Calculated properties

Within AM05, TiNi₄Cd₃ (I4/mmm) is found to have a density of electronic states g(E) within roughly 0.2 eV on either side of the Fermi level of 0.581 states/eV per atom.